Ca5Ir2 [C2/c] | r2SCAN | calculated energy gap 0.00 eV
LaYRh4In2 [P-6m2] | r2SCAN | bulk modulus B0 111 GPa
Ba3Bi4O12 [Im-3] | PBEsol | E_form -1.66 eV/atom
GeSi2N4 [P21/m], indium on the silicon site (In(Si)) (site 1 of 2), 1-in-8 replacement | r2SCAN | total spin moment ms of the cell 0.999 μB | highest spin magnetic moment among all atomic sites 0.201 μB
LiCuGa2Se4 [I-42m] | PET-OMAD-S (machine-learned potential) | E_form -0.65 eV/atom
Th2PaN3 [C2/m] | HSE06 | calculated band gap in the presence of spin-orbit coupling 0.00 eV
CH4N3Rb [Pnma], holes | HSE06+SOC | S (900 K, doping 1e+18 cm⁻³) 750 uV/K | S (900 K, doping 1e+19 cm⁻³) 552 uV/K | S (900 K, doping 1e+20 cm⁻³) 354 uV/K | S (900 K, doping 1e+21 cm⁻³) 162 uV/K
orthorhombic SrSn (010) on fcc Ni (111) | r2SCAN+rVV10 | ideal work of separation 1.77 J/m2 | minimum atom–atom distance between film and substrate 2.60 Å | work function difference (SrSn minus Ni) -2.88 eV
Sc4SnSbN [Cmcm] | r2SCAN | Sc spin moment magnitude (with SOC) 0.22 μB | total spin moment (SOC included) 1.73 μB per formula unit
CaThBr6 [Pmma] | r2SCAN+rVV10 | principal EFG component Vzz at the Ca site -1.26 ×10²¹ V/m² | asymmetry parameter of the electric field gradient at Ca 0.29 | Ca quadrupolar coupling constant CQ (absolute value) 1.24 MHz | max. NQR freq. (Ca) 0.264 MHz | principal EFG component Vzz at the Th site 19.7 ×10²¹ V/m² | asymmetry parameter of the electric field gradient at Th 0.37
SmBiO2Br2 [P4mm] | r2SCAN+rVV10 | density 7.49 g/cc | energy above the convex hull of competing phases 0 meV/atom
CrRh3 [Pm-3m] | r2SCAN | ε′(633 nm) -24 | imaginary part of the dielectric constant at a wavelength of 633 nm 27